{"formula": "MoNbSe6W", "sg": "Cm, No. 8", "case": "-3% biaxial strain in the (010) plane", "xc": "r2SCAN+D3(BJ)", "maximum first-shell Mo–neighbour separation r_max [Å]": 2.530, "out-of-plane strain normal to (010) [%]": 1.194}